Mg7MnO8 (P4/mmm) / PBEsol+DMFT / largest screened d-shell local moment in the paramagnetic phase 4.816 μB / maximum short-time (τ = 0) d-shell moment 4.834 μB
Ba2Y2O5 (C2/m), interstitial O / r2SCAN with HSE06 band edges (remark: further charges may be stable) / unpaired electron number in the q = 0 state 0.00 / unpaired electron number in the q = -1 state 1 / unpaired electron number in the q = -2 state 0.00
Cs2Tl3OsO6 (C2/m) / DFT-r2SCAN / mean atomic volume 20 Å^3/atom
NiPuF6 (R-3) / r2SCAN+U / Vzz at the Ni nucleus -0.28 ×10²¹ V/m² / asymmetry parameter η of the Ni EFG tensor 0.00 / absolute value of eQV_zz/h at the nickel nucleus 1.10 MHz / highest nuclear quadrupole resonance frequency of nickel 0.549 MHz / Vzz at the F nucleus 7.39 ×10²¹ V/m² / asymmetry parameter η of the F EFG tensor 0.29